First-principles data

Within TM, CdMgSTe (Pmm2) (-2.25% biaxial strain in the (100) plane) is found to have an elastic strain energy of 6.116 meV per atom and a mean in-plane stress σ∥ (positive = tensile) of -1.446 GPa.
LaCdPS (R-3m) (+5.4% shear strain between [0001] and [1-100]) was studied in SevenNet-l3i5 (machine-learned potential), where its elastic strain energy equals 5.292 meV per atom and its shear stress equals 1.300 GPa.
C40 tantalum disilicide (+1.5% biaxial strain in the (0001) plane, other dimensions held) was studied in CHGNet 0.3.0 (machine-learned potential), where its elastic strain energy equals 5.369 meV per atom and its mean in-plane stress σ∥ (positive = tensile) equals 3.812 GPa.
Zn4As2IBr (I-4) (-0.8% biaxial strain in the (100) plane) was studied in MACE-MPA-0 (machine-learned potential), where its elastic strain energy equals 0.418 meV per atom and its mean in-plane stress σ∥ (positive = tensile) equals -0.309 GPa.
Within PBEsol, CsAlS2 (C2/c) (+0.8% uniaxial strain along [010]) is found to have an elastic strain energy of 0.110 meV per atom and a uniaxial stress (+ tensile, − compressive) of 0.146 GPa.
Within PET-MAD-S 1.6 (machine-learned potential), Li4AgCl5 (R3m) (-1% uniaxial strain along [1-100]) is found to have an elastic strain energy of 0.153 meV per atom and a uniaxial stress (+ tensile, − compressive) of -0.207 GPa.
Within r2SCAN, MgZnO2 (P-6m2) (+0.8% uniaxial strain along [1-100]) is found to have an elastic strain energy of 0.220 meV per atom and a uniaxial stress (+ tensile, − compressive) of 0.836 GPa.
MgZr3 (I4/mmm) (-0.75% biaxial strain in the (001) plane) was studied in PET-MAD-S 1.6 (machine-learned potential), where its elastic strain energy equals 0.395 meV per atom and its mean in-plane stress σ∥ (positive = tensile) equals -0.393 GPa.
Within r²SCAN+rVV10+SOC, AgC2N3 (Pnma) (+2% biaxial strain in the (001) plane) is found to have an elastic strain energy of 1.133 meV per atom and a mean in-plane stress σ∥ (positive = tensile) of 0.650 GPa.
CoIr3Sb4Te4 (R3) (-1.2% biaxial strain in the (0001) plane) was studied in r2SCAN, where its elastic strain energy equals 5.045 meV per atom and its mean in-plane stress σ∥ (positive = tensile) equals -3.168 GPa.
Within vdW-DF3-opt2, alpha-arsenic (+2% uniaxial strain along [1-100], other dimensions held) is found to have an elastic strain energy of 3.442 meV per atom and a uniaxial stress (+ tensile, − compressive) of 2.553 GPa.
Na2SrPbCl6 (R3) (+3.38% shear strain between [11-20] and [1-100]) was studied in r2SCAN, where its elastic strain energy equals 0.774 meV per atom and its shear stress equals 0.258 GPa.